Computed values

Compound & Space group & System & Method & Remark & Result \\
\hline
Ag2MgScF7 & Imm2 & valence-band holes & HSE06 + spin-orbit coupling & The holes are so heavy that they may hop rather than move in bands, which the calculation assumes & Seebeck coefficient at 900 K (doping 1e+18 per cm³) 833 μV/K; Seebeck coefficient at 900 K (doping 1e+19 per cm³) 635 μV/K; Seebeck coefficient at 900 K (doping 1e+20 per cm³) 436 μV/K; Seebeck coefficient at 900 K (doping 1e+21 per cm³) 234 μV/K \\
BaSr2Sc2O6 & I4/mmm & valence-band holes & r²SCAN + spin-orbit coupling & - & Seebeck coefficient at 900 K (doping 1e+18 per cm³) 747 μV/K; Seebeck coefficient at 900 K (doping 1e+19 per cm³) 549 μV/K; Seebeck coefficient at 900 K (doping 1e+20 per cm³) 353 μV/K; Seebeck coefficient at 900 K (doping 1e+21 per cm³) 169 μV/K \\
SrAgScTe3 & P21/m & valence-band holes & r²SCAN + spin-orbit coupling & The undoped crystal's own electrons and holes change the coefficient by 10 μV/K or more up to 10¹⁸ per cm³ at 600 K and up to 10¹⁹ at 900 K, and the second set's often at heavier doping and lower temperature too. Those values hang on the gap, and on giving electrons and holes the same relaxation time. r2SCAN usually makes a gap too narrow. HSE06 gives these bands a gap of 0.81 eV & Seebeck coefficient at 900 K (doping 1e+18 per cm³) 34 μV/K; Seebeck coefficient at 900 K (doping 1e+19 per cm³) 261 μV/K; Seebeck coefficient at 900 K (doping 1e+20 per cm³) 211 μV/K; Seebeck coefficient at 900 K (doping 1e+21 per cm³) 79 μV/K \\
AgSb(SO4)2 & R-3 & n-type conduction & r²SCAN + spin-orbit coupling & - & Seebeck coefficient at 900 K (doping 1e+18 per cm³) -610 μV/K; Seebeck coefficient at 900 K (doping 1e+19 per cm³) -413 μV/K; Seebeck coefficient at 900 K (doping 1e+20 per cm³) -224 μV/K; Seebeck coefficient at 900 K (doping 1e+21 per cm³) -79 μV/K \\
Cu2MgSiTe3S & Cm & valence-band holes & HSE06 + spin-orbit coupling & - & Seebeck coefficient at 900 K (doping 1e+18 per cm³) 662 μV/K; Seebeck coefficient at 900 K (doping 1e+19 per cm³) 465 μV/K; Seebeck coefficient at 900 K (doping 1e+20 per cm³) 281 μV/K; Seebeck coefficient at 900 K (doping 1e+21 per cm³) 135 μV/K \\
SrLaCuTe2S & Cmcm & n-type conduction & HSE06 + spin-orbit coupling & - & Seebeck coefficient at 900 K (doping 1e+18 per cm³) -547 μV/K; Seebeck coefficient at 900 K (doping 1e+19 per cm³) -356 μV/K; Seebeck coefficient at 900 K (doping 1e+20 per cm³) -172 μV/K \\
Ba2Cu2ZrS5 & C2/m & n-type conduction & r²SCAN + spin-orbit coupling & The undoped crystal's own electrons and holes change the coefficient by 10 μV/K or more up to 10¹⁹ per cm³ at 600 K and up to 10²⁰ at 900 K, and the second set's often at heavier doping and lower temperature too. Those values hang on the gap, and on giving electrons and holes the same relaxation time. r2SCAN usually makes a gap too narrow. HSE06 gives these bands a gap of 0.95 eV & Seebeck coefficient at 900 K (doping 1e+18 per cm³) -73 μV/K; Seebeck coefficient at 900 K (doping 1e+19 per cm³) -131 μV/K; Seebeck coefficient at 900 K (doping 1e+20 per cm³) -232 μV/K; Seebeck coefficient at 900 K (doping 1e+21 per cm³) -79 μV/K \\
Li8SiO6 & P63cm & valence-band holes & HSE06 + spin-orbit coupling & The holes are so heavy that they may hop rather than move in bands, which the calculation assumes & Seebeck coefficient at 900 K (doping 1e+18 per cm³) 885 μV/K; Seebeck coefficient at 900 K (doping 1e+19 per cm³) 687 μV/K; Seebeck coefficient at 900 K (doping 1e+20 per cm³) 488 μV/K; Seebeck coefficient at 900 K (doping 1e+21 per cm³) 290 μV/K \\
stannite Cu2CdSnS4 & - & n-type conduction & HSE06 + spin-orbit coupling & - & Seebeck coefficient at 900 K (doping 1e+18 per cm³) -408 μV/K; Seebeck coefficient at 900 K (doping 1e+19 per cm³) -221 μV/K; Seebeck coefficient at 900 K (doping 1e+20 per cm³) -86 μV/K \\
SrGeTeO6 & P312 & valence-band holes & HSE06 + spin-orbit coupling & The holes are so heavy that they may hop rather than move in bands, which the calculation assumes & Seebeck coefficient at 900 K (doping 1e+18 per cm³) 918 μV/K; Seebeck coefficient at 900 K (doping 1e+19 per cm³) 720 μV/K; Seebeck coefficient at 900 K (doping 1e+20 per cm³) 522 μV/K; Seebeck coefficient at 900 K (doping 1e+21 per cm³) 324 μV/K \\
CuCdAlS3 & Cm & holes & HSE06 + spin-orbit coupling & - & Seebeck coefficient at 900 K (doping 1e+18 per cm³) 696 μV/K; Seebeck coefficient at 900 K (doping 1e+19 per cm³) 497 μV/K; Seebeck coefficient at 900 K (doping 1e+20 per cm³) 299 μV/K; Seebeck coefficient at 900 K (doping 1e+21 per cm³) 110 μV/K \\
AgGeSbO5 & C2/c & n-type conduction & r²SCAN + spin-orbit coupling & The undoped crystal's own electrons and holes change the coefficient by 10 μV/K or more up to 10¹⁸ per cm³ at 900 K, and the second set's often at heavier doping and lower temperature too. Those values hang on the gap, and on giving electrons and holes the same relaxation time. r2SCAN usually makes a gap too narrow. HSE06 gives these bands a gap of 2.05 eV & Seebeck coefficient at 900 K (doping 1e+18 per cm³) -418 μV/K; Seebeck coefficient at 900 K (doping 1e+19 per cm³) -292 μV/K; Seebeck coefficient at 900 K (doping 1e+20 per cm³) -122 μV/K \\
Sr2AuAs & Fm-3m & n-type conduction & r²SCAN + spin-orbit coupling & The undoped crystal's own electrons and holes change the coefficient by 10 μV/K or more up to 10¹⁸ per cm³ at 600 K and up to 10¹⁹ at 900 K, and the second set's often at heavier doping and lower temperature too. Those values hang on the gap, and on giving electrons and holes the same relaxation time. r2SCAN usually makes a gap too narrow. HSE06 gives these bands a gap of 0.72 eV & Seebeck coefficient at 900 K (doping 1e+18 per cm³) -169 μV/K; Seebeck coefficient at 900 K (doping 1e+19 per cm³) -432 μV/K; Seebeck coefficient at 900 K (doping 1e+20 per cm³) -292 μV/K; Seebeck coefficient at 900 K (doping 1e+21 per cm³) -126 μV/K \\
CsAu(NH3) & C2/c & n-type conduction & r²SCAN + spin-orbit coupling & The undoped crystal's own electrons and holes change the coefficient by 10 μV/K or more up to 10¹⁸ per cm³ at 900 K, and the second set's often at heavier doping and lower temperature too. Those values hang on the gap, and on giving electrons and holes the same relaxation time. r2SCAN usually makes a gap too narrow. HSE06 gives these bands a gap of 1.08 eV & Seebeck coefficient at 900 K (doping 1e+18 per cm³) -600 μV/K; Seebeck coefficient at 900 K (doping 1e+19 per cm³) -474 μV/K; Seebeck coefficient at 900 K (doping 1e+20 per cm³) -279 μV/K; Seebeck coefficient at 900 K (doping 1e+21 per cm³) -103 μV/K \\
BaVO3Cl & Pnma & n-type conduction & HSE06 + spin-orbit coupling & - & Seebeck coefficient at 900 K (doping 1e+18 per cm³) -750 μV/K; Seebeck coefficient at 900 K (doping 1e+19 per cm³) -551 μV/K; Seebeck coefficient at 900 K (doping 1e+20 per cm³) -353 μV/K; Seebeck coefficient at 900 K (doping 1e+21 per cm³) -155 μV/K \\
PbFCl-type BaHBr & - & valence-band holes & r²SCAN + spin-orbit coupling & - & Seebeck coefficient at 900 K (doping 1e+18 per cm³) 699 μV/K; Seebeck coefficient at 900 K (doping 1e+19 per cm³) 501 μV/K; Seebeck coefficient at 900 K (doping 1e+20 per cm³) 306 μV/K; Seebeck coefficient at 900 K (doping 1e+21 per cm³) 140 μV/K \\
Sr(NH2)2 & I41/amd & valence-band holes & r²SCAN + spin-orbit coupling & - & Seebeck coefficient at 900 K (doping 1e+18 per cm³) 821 μV/K; Seebeck coefficient at 900 K (doping 1e+19 per cm³) 623 μV/K; Seebeck coefficient at 900 K (doping 1e+20 per cm³) 424 μV/K; Seebeck coefficient at 900 K (doping 1e+21 per cm³) 225 μV/K \\
Na(C2H5O2N)(NO3) & Cc & n-type conduction & r²SCAN + spin-orbit coupling & The electrons are so heavy that they may hop rather than move in bands, which the calculation assumes & Seebeck coefficient at 900 K (doping 1e+18 per cm³) -776 μV/K; Seebeck coefficient at 900 K (doping 1e+19 per cm³) -578 μV/K; Seebeck coefficient at 900 K (doping 1e+20 per cm³) -379 μV/K; Seebeck coefficient at 900 K (doping 1e+21 per cm³) -177 μV/K \\
ordered Ga0.5Al1.5O3 & P-1 & valence-band holes & r²SCAN + spin-orbit coupling & - & Seebeck coefficient at 900 K (doping 1e+18 per cm³) 799 μV/K; Seebeck coefficient at 900 K (doping 1e+19 per cm³) 601 μV/K; Seebeck coefficient at 900 K (doping 1e+20 per cm³) 403 μV/K; Seebeck coefficient at 900 K (doping 1e+21 per cm³) 208 μV/K \\
Zr2FePtSb2 & I-42d & n-type conduction & r²SCAN + spin-orbit coupling & The undoped crystal's own electrons and holes change the coefficient by 10 μV/K or more up to 10¹⁸ per cm³ at 900 K, and the second set's often at heavier doping and lower temperature too. Those values hang on the gap, and on giving electrons and holes the same relaxation time. HSE06 gives these bands a gap of 1.54 eV & Seebeck coefficient at 900 K (doping 1e+18 per cm³) -467 μV/K; Seebeck coefficient at 900 K (doping 1e+19 per cm³) -621 μV/K; Seebeck coefficient at 900 K (doping 1e+20 per cm³) -431 μV/K; Seebeck coefficient at 900 K (doping 1e+21 per cm³) -238 μV/K \\
Pb2OF2 & P42/nmc & valence-band holes & r²SCAN + spin-orbit coupling & - & Seebeck coefficient at 900 K (doping 1e+18 per cm³) 844 μV/K; Seebeck coefficient at 900 K (doping 1e+19 per cm³) 646 μV/K; Seebeck coefficient at 900 K (doping 1e+20 per cm³) 447 μV/K; Seebeck coefficient at 900 K (doping 1e+21 per cm³) 249 μV/K \\
Sb8Se3S9 & P-1 & electrons & r²SCAN + spin-orbit coupling & - & Seebeck coefficient at 900 K (doping 1e+18 per cm³) -632 μV/K; Seebeck coefficient at 900 K (doping 1e+19 per cm³) -437 μV/K; Seebeck coefficient at 900 K (doping 1e+20 per cm³) -240 μV/K; Seebeck coefficient at 900 K (doping 1e+21 per cm³) -59 μV/K \\
HfPN3 & C2/c & n-type conduction & HSE06 + spin-orbit coupling & - & Seebeck coefficient at 900 K (doping 1e+18 per cm³) -710 μV/K; Seebeck coefficient at 900 K (doping 1e+19 per cm³) -512 μV/K; Seebeck coefficient at 900 K (doping 1e+20 per cm³) -313 μV/K; Seebeck coefficient at 900 K (doping 1e+21 per cm³) -117 μV/K \\
TaSeO5 & P1 & electrons & r²SCAN + spin-orbit coupling & - & Seebeck coefficient at 900 K (doping 1e+18 per cm³) -709 μV/K; Seebeck coefficient at 900 K (doping 1e+19 per cm³) -511 μV/K; Seebeck coefficient at 900 K (doping 1e+20 per cm³) -315 μV/K; Seebeck coefficient at 900 K (doping 1e+21 per cm³) -129 μV/K \\
ZnVO3F & P21/m & holes & HSE06 + spin-orbit coupling & - & Seebeck coefficient at 900 K (doping 1e+18 per cm³) 897 μV/K; Seebeck coefficient at 900 K (doping 1e+19 per cm³) 699 μV/K; Seebeck coefficient at 900 K (doping 1e+20 per cm³) 501 μV/K; Seebeck coefficient at 900 K (doping 1e+21 per cm³) 302 μV/K \\
RbSbBrF3 & P-1 & n-type conduction & HSE06 + spin-orbit coupling & - & Seebeck coefficient at 900 K (doping 1e+18 per cm³) -664 μV/K; Seebeck coefficient at 900 K (doping 1e+19 per cm³) -466 μV/K; Seebeck coefficient at 900 K (doping 1e+20 per cm³) -273 μV/K; Seebeck coefficient at 900 K (doping 1e+21 per cm³) -103 μV/K \\
Ca2Sb & I4/mmm & valence-band holes & HSE06 + spin-orbit coupling & - & Seebeck coefficient at 900 K (doping 1e+18 per cm³) -180 μV/K; Seebeck coefficient at 900 K (doping 1e+19 per cm³) -136 μV/K; Seebeck coefficient at 900 K (doping 1e+20 per cm³) 213 μV/K; Seebeck coefficient at 900 K (doping 1e+21 per cm³) 162 μV/K \\
PtN2S2 & C2/m & valence-band holes & HSE06 + spin-orbit coupling & - & Seebeck coefficient at 900 K (doping 1e+18 per cm³) 883 μV/K; Seebeck coefficient at 900 K (doping 1e+19 per cm³) 685 μV/K; Seebeck coefficient at 900 K (doping 1e+20 per cm³) 487 μV/K; Seebeck coefficient at 900 K (doping 1e+21 per cm³) 287 μV/K \\
K5AuP2 & P63/mmc & valence-band holes & r²SCAN + spin-orbit coupling & The undoped crystal's own electrons and holes change the coefficient by 10 μV/K or more up to 10¹⁸ per cm³ at 600 K and up to 10¹⁹ at 900 K, and the second set's often at heavier doping and lower temperature too. Those values, of which some even have their sign reversed, hang on the gap, and on giving electrons and holes the same relaxation time. r2SCAN usually makes a gap too narrow. HSE06 gives these bands a gap of 1.23 eV & Seebeck coefficient at 900 K (doping 1e+18 per cm³) -374 μV/K; Seebeck coefficient at 900 K (doping 1e+19 per cm³) 441 μV/K; Seebeck coefficient at 900 K (doping 1e+20 per cm³) 402 μV/K; Seebeck coefficient at 900 K (doping 1e+21 per cm³) 201 μV/K \\
C7H2Ag2O6 & C2/c & n-type conduction & r²SCAN + spin-orbit coupling & The electrons are so heavy that they may hop rather than move in bands, which the calculation assumes & Seebeck coefficient at 900 K (doping 1e+18 per cm³) -827 μV/K; Seebeck coefficient at 900 K (doping 1e+19 per cm³) -629 μV/K; Seebeck coefficient at 900 K (doping 1e+20 per cm³) -430 μV/K; Seebeck coefficient at 900 K (doping 1e+21 per cm³) -229 μV/K \\
Ta2Rh2InSb & I-42d & n-type conduction & HSE06 + spin-orbit coupling & - & Seebeck coefficient at 900 K (doping 1e+18 per cm³) -648 μV/K; Seebeck coefficient at 900 K (doping 1e+19 per cm³) -458 μV/K; Seebeck coefficient at 900 K (doping 1e+20 per cm³) -267 μV/K; Seebeck coefficient at 900 K (doping 1e+21 per cm³) -117 μV/K \\
ZnPo & F-43m & holes & r²SCAN + spin-orbit coupling & The undoped crystal's own electrons and holes change the coefficient by 10 μV/K or more up to 10¹⁹ per cm³ at 300 K, up to 10¹⁹ at 600 K and up to 10²⁰ at 900 K, and the second set's often at heavier doping and lower temperature too. Those values, of which some even have their sign reversed, hang on the gap, and on giving electrons and holes the same relaxation time. r2SCAN can close a real gap. HSE06 gives these bands no gap & Seebeck coefficient at 900 K (doping 1e+18 per cm³) -49 μV/K; Seebeck coefficient at 900 K (doping 1e+19 per cm³) 15 μV/K; Seebeck coefficient at 900 K (doping 1e+20 per cm³) 161 μV/K \\